First-principles data

r2SCAN gives SrZn2Al2Ge2 (R-3m) a total spin moment of 0.00 μB/formula unit.
r2SCAN predicts that RbScTi2O6 (Cmcm) has a total spin moment of 0.00 μB/formula unit.
r2SCAN predicts that Li8Sr8Mg2Ga8Al13SiN31 (P1) has a total spin moment of 0.00 μB/formula unit.
revTPSS predicts that Mn3O4 (I41/amd) (remark: in its own antiferromagnetic order) has a total spin moment of 0.00 μB/formula unit.
vdW-DF-cx gives CoFe7B4 (Cmm2) (remark: another spin order may be lower) a total spin moment of 12.21 μB/formula unit.
PW91 predicts that BiFeO3 (P4mm) has a total spin moment of 0.00 μB/formula unit.
r2SCAN gives Ba5In2Ga (Pbam) a total spin moment of 0.00 μB/formula unit.
r2SCAN predicts that In2MoO3 (P1) has a total spin moment of 0.00 μB/formula unit.
r²SCAN+U gives Zn2CoTeO6 (C2/c) a total spin moment of 0.00 μB/formula unit.
HSE06 predicts that CsMnSe2 (I-4m2) has a total spin moment of 4.0 μB/formula unit.
r2SCAN predicts that Nb3Co2Au3 (Pmma) has a total spin moment of 0.00 μB/formula unit.
PBE predicts that ScB3C3 (Pm-3n) has a total spin moment of 0.00 μB/formula unit.
r2SCAN gives NiAsSe (P21/c) a total spin moment of 0.17 μB/formula unit.
vdW-DF-cx predicts that TiFeSb (F-43m) has a total spin moment of 0.95 μB/formula unit.
PBE+U predicts that Tl2Mn4O9 (C2/m) (remark: another spin order may be lower) has a total spin moment of 12.11 μB/formula unit.
r2SCAN predicts that YMnB (Cmcm) has a total spin moment of 0.00 μB/formula unit.
r2SCAN gives SrRu4O12 (P2/m) a total spin moment of 0.00 μB/formula unit.
r2SCAN gives CsCl-type IrGa (Pm-3m) a total spin moment of 0.00 μB/formula unit.
PBE+U gives NaPCrO4 (R-3) (remark: another spin order may be lower) a total spin moment of 4.00 μB/formula unit.
r2SCAN predicts that LaCu5Sn (Pnma) has a total spin moment of 0.00 μB/formula unit.
r2SCAN gives RePt (P63/mmc) a total spin moment of 0.00 μB/formula unit.
r2SCAN predicts that Rb2SnTe4 (Pnma) has a total spin moment of 0.00 μB/formula unit.
HISS gives FeCo2B4 (Immm) (remark: another spin order may be lower) a total spin moment of 4.16 μB/formula unit.
r2SCAN predicts that ScHfSb (I4/mmm) has a total spin moment of 0.00 μB/formula unit.